Computed values

## Ti$_3$In [Pm-3n]
HSE03 results
electronic density of states near the Fermi level (within about 0.4 eV): 1.110 states/eV per atom

## LiCoInF$_6$ [P4$_2$nm]
r2SCAN+U results
Curie–Weiss temperature: -0.94 K

## potassium dodecahydrododecaborate [Fm-3], negative charge carriers (e⁻)
HSE06 + SOC results
S (600 K, doping 1e+18 cm⁻³): -514 uV/K
S (600 K, doping 1e+19 cm⁻³): -318 uV/K
S (600 K, doping 1e+20 cm⁻³): -139 uV/K

## Ba$_4$As$_2$O [Cmce]
r2SCAN+rVV10 results
ΔE$_f$: -1.81 eV atom⁻¹

## Cs$_5$O$_2$ [C2/c]
r2SCAN+rVV10 results
V$_{zz}$(O): -2.06 ×10²¹ V/m²
electric field gradient asymmetry η at the oxygen nucleus: 0.59
magnitude of the O quadrupole coupling constant: 1.27 MHz
maximum oxygen nuclear quadrupole resonance (NQR) frequency: 0.360 MHz

## Cu5Ga [Cmmm], -1% biaxial strain in the (001) plane
DFT-r2SCAN results
average volume per atom: 11.8 Å^3/atom

## ZrSnF8 [P42/m]
DFT-r2SCAN results
magnetic moment: 0.00 μB per atom

## bismuth disulfide [P2$_1$], p-type conduction
r2SCAN + SOC results
remark: The undoped crystal's own electrons and holes change the coefficient by 10 μV/K or more up to 10¹⁸ per cm³ at 600 K and up to 10¹⁹ at 900 K, and the second set's often at heavier doping and lower temperature too. Those values, of which some even have their sign reversed, hang on the gap, and on giving electrons and holes the same relaxation time. r2SCAN usually makes a gap too narrow. HSE06 gives these bands a gap of 0.96 eV
peak τ-scaled power factor σS²/τ at 300 K: 21 ×10¹⁰ W/(m K² s)
peak τ-scaled power factor σS²/τ at 600 K: 37 ×10¹⁰ W/(m K² s)
peak τ-scaled power factor σS²/τ at 900 K: 42 ×10¹⁰ W/(m K² s)

## Ca$_6$InO$_8$ [Fm-3m]
DFT-r2SCAN results
mean Bader effective charge Q$_B$ of Ca: 1.55 e
mean Bader effective charge Q$_B$ of In: 1.85 e
mean Bader effective charge Q$_B$ of O: -1.39 e

## YIrSi [Pnma]
r2SCAN+DMFT at 600 K with a fixed double counting, paramagnetic results
DMFT-calculated electronic gap of the paramagnet: 0.0 eV
effective mass enhancement from dynamical mean-field theory: 1.03
instantaneous local moment (DFT+DMFT): 1.268 Bohr magnetons
long-time local moment from DMFT: 0.03 Bohr magnetons
measured: band gap = 0 eV (a metal, no gap)

## Cd$_3$SbBr$_3$ [Pm-3m], (111) biaxial strain, ε = -3.6%
DFT (LDA) results
calculated band gap: 0.00 eV

## Na$_2$SrPaS$_4$ [I-4m2]
r2SCAN+rVV10 results
shortest Pa–S distance: 2.67 Å
shortest Na–S distance: 2.85 Å
shortest Sr–S distance: 2.87 Å